First-principles data

Q: What does DFT-r2SCAN give for a slab model of the (110) surface of Ba-Ga compound Ba3Ga2 (about 12 Å thick, with Sr for the outermost Ba)?
A: The computed band gap is 0.0 eV.

Q: What does HSE06 with spin–orbit coupling give for the potassium cadmium antimonide KCdSb [P4/nmm]?
A: The undoped Seebeck coefficient (300 K) is -95 μV/K, the undoped Seebeck coefficient (600 K) is -83 μV/K and the undoped Seebeck coefficient (900 K) is -70 μV/K.

Task: estimate the DFT-r2SCAN result for the Sr-Au-In compound Sr2Au7In2 [C2/m].
Answer: states at the Fermi level 0.32 per eV per atom

Q: What does DFT-r2SCAN give for the Y-Rh-Cu compound Y2RhCu [P4/mmm]?
A: The states at the Fermi level is 0.59 per eV per atom.

Task: estimate the rev-vdW-DF2 result for the Nb-Ta compound Nb2Ta [C2/m].
Answer: volume 18 Å³/atom

Q: What does DFT (LDA) give for Ag3TaS3Se [R3m]?
A: The mean electron mass is 0.46 m_e.

Q: What does DFT (LDA) give for the yttrium gallium silicide YGaSi2 [P4/mmm]?
A: The energy of formation is -0.4 eV/atom.

Task: estimate the r2SCAN with spin–orbit coupling result for positive charge carriers (holes) in Pr2Ti2O5S2 [I4/mmm] (remark: The undoped crystal's own electrons and holes change the coefficient by 10 μV/K or more up to 10¹⁸ per cm³ at 900 K, and the second set's often at heavier doping and lower temperature too. Those values hang on the gap, and on giving electrons and holes the same relaxation time. r2SCAN usually makes a gap too narrow. In the DFT code and without spin-orbit coupling, HSE06 gives these bands a gap of 2.05 eV).
Answer: Seebeck coefficient at 300 K (doping 1e+18 per cm³) 483 μV/K, Seebeck coefficient at 300 K (doping 1e+19 per cm³) 285 μV/K, Seebeck coefficient at 300 K (doping 1e+20 per cm³) 104 μV/K and Seebeck coefficient at 300 K (doping 1e+21 per cm³) 39 μV/K

Task: estimate the r2SCAN+rVV10 result for Zr3Te2 [I4/mmm].
Answer: energy of formation -0.9 eV/atom

Q: What does DFT-HSE06 give for Nd substituting for Sr (Nd_Sr) in SrZr4(AsO4)6 [R-3] (remark: 4f levels left out)?
A: The transition level above valence band (+1/-1) is 4.05 eV and the transition level below conduction band (+1/-1) is 2.36 eV.

Task: estimate the DFT-r2SCAN result for SrBi6O4(PO4)4 [P-1].
Answer: electron Frohlich coupling 5.64 and mean longitudinal polar phonon 47 meV

Task: estimate the DFT-r2SCAN result for BaIr5Si3 [Cmcm].
Answer: resistivity times mean free path along worst axis 41.3 ×10⁻¹⁶ Ω m²

Q: What does r2SCAN+rVV10 give for the barium palladium selenide Ba6PdSe5 [C2/m]?
A: The elastic constant (C11) is 67.1 GPa, the elastic constant (C12) is 21.1 GPa, the elastic constant (C13) is 28.7 GPa, the elastic constant (C22) is 67.1 GPa, the elastic constant (C23) is 28.7 GPa and the elastic constant (C33) is 59.4 GPa.

Task: estimate the DFT-HSE06 result for a Se interstitial (Se_i) in SnSiSe3 [P2_1/c].
Answer: transition level above valence band (+2/+1) 0.41 eV, transition level below conduction band (+2/+1) 1.80 eV, transition level above valence band (+1/0) 0.48 eV, transition level below conduction band (+1/0) 1.73 eV, transition level above valence band (0/-2) 1.03 eV and transition level below conduction band (0/-2) 1.18 eV

Q: What does r2SCAN+U give for the sodium lithium iron oxide Na2Li3FeO4 [Pnnm]?
A: The rms displacement along one axis at 0 K (Na) is 0.068 Å, the rms displacement along one axis at 0 K (Li) is 0.079 Å, the rms displacement along one axis at 0 K (Fe) is 0.040 Å and the rms displacement along one axis at 0 K (O) is 0.060 Å.

Q: What does DFT-r2SCAN give for the Sc-In-Ga compound Sc3InGa2 [P4/mmm]?
A: The electrons per atom (filled shells, Ga 4s) is 1.2, the band centre from the Fermi level (filled shells, Ga 4s) is -6.61 eV, the electrons per atom (filled shells, Ga 4p) is 2.4 and the band centre from the Fermi level (filled shells, Ga 4p) is -2.57 eV.

Q: What does DFT-r2SCAN give for the XPS Mo 3d signal of molybdenum carbide Mo2C [P-31m] (reference: molybdenum, in space group 229)?
A: The binding energy from the Fermi level is 228.01 eV, the binding energy shift is 0.11 eV, the initial state part of the shift is 0.31 eV and the screening part of the shift is -0.20 eV.

Task: estimate the DFT-r2SCAN result for SiN2 [Pa-3].
Answer: vibrational free energy (50 K) 124 meV/atom, vibrational free energy (100 K) 124 meV/atom, vibrational free energy (200 K) 123 meV/atom, vibrational free energy (298 K) 119 meV/atom, vibrational free energy (600 K) 83 meV/atom and vibrational free energy (1000 K) -13 meV/atom

Task: estimate the r2SCAN+rVV10 result for Cu2ZnSiTeS3 [Cm].
Answer: volume 20 Å³/atom

Q: What does DFT-PBEsol give for the magnesium gallium nitride Mg3GaN [Pm-3m]?
A: The phonon-limited resistivity at 300 K is 15 μΩ cm.

Q: What does DFT-r2SCAN give for the Zr-V-Ag compound Zr2VAg [P4/mmm]?
A: The quadrupole coupling size (V) is 4.29 MHz, the highest NQR line (V) is 0.919 MHz, the field gradient Vzz (Ag) is -8.21 ×10²¹ V/m² and the field gradient's asymmetry (Ag) is 0.00.

Task: estimate the DFT-r2SCAN result for the Ca-Au-Ga compound CaAu2Ga5 [C2/m].
Answer: field gradient Vzz (Ca) 2.70 ×10²¹ V/m², field gradient's asymmetry (Ca) 0.24, quadrupole coupling size (Ca) 2.66 MHz and highest NQR line (Ca) 0.568 MHz

Q: What does HSE06 with spin–orbit coupling give for holes in Hg4Te3Se [Pmn21]?
A: The Seebeck coefficient at 600 K (doping 1e+18 per cm³) is -66 μV/K, the Seebeck coefficient at 600 K (doping 1e+19 per cm³) is 44 μV/K, the Seebeck coefficient at 600 K (doping 1e+20 per cm³) is 149 μV/K and the Seebeck coefficient at 600 K (doping 1e+21 per cm³) is 45 μV/K.

Task: estimate the DFT-r2SCAN result for the Ba-Ca-Mg compound Ba3Ca2Mg7 [R-3m].
Answer: bulk modulus 22 GPa

Q: What does r2SCAN+U give for the strontium scandium tungsten oxide Sr2ScWO6 [P-1]?
A: The elastic constant (C24) is -18.0 GPa, the elastic constant (C25) is 0.3 GPa, the elastic constant (C26) is 14.6 GPa, the elastic constant (C34) is -10.2 GPa, the elastic constant (C35) is 2.2 GPa and the elastic constant (C36) is -47.9 GPa.

Task: estimate the DFT-r2SCAN result for the copper hafnium fluoride CuHfF6 [C2/m] (remark: has imaginary modes; without LO-TO splitting).
Answer: top optical phonon 673 cm-1

Q: What does DFT-r2SCAN give for the Zr-Mn compound ZrMn3 [P1]?
A: The mean Bader charge (Zr) is 1.24 e and the mean Bader charge (Mn) is -0.41 e.

Task: estimate the DFT-r2SCAN result for a (001) slab of hafnium tin oxide Hf3SnO8 [P2] (2 O termination above 2 Hf, from the bulk band edges).
Answer: surface electron affinity 3.1 eV

Q: What does r2SCAN with spin–orbit coupling give for n-type carriers in calcium hafnium oxide Ca2HfO4 [Pbam]?
A: The Seebeck coefficient at 900 K (doping 1e+18 per cm³) is -608 μV/K, the Seebeck coefficient at 900 K (doping 1e+19 per cm³) is -411 μV/K, the Seebeck coefficient at 900 K (doping 1e+20 per cm³) is -222 μV/K and the Seebeck coefficient at 900 K (doping 1e+21 per cm³) is -82 μV/K.

Q: What does DFT-r2SCAN give for LaTaON2 [Fmmm]?
A: The hydrostatic bulk modulus is 226 GPa.

Q: What does DFT-HSE06 give for α-K2Hg3Sn2S8 (on the r2SCAN+rVV10 structure)?
A: The computed band gap is 2.1 eV.
In the lab, it shows a band gap of 2.39 eV (α, orthorhombic).

Q: What does r2SCANh give for rutile TiO2 [P42/mnm]?
A: The net moment is 0.0 μB/atom.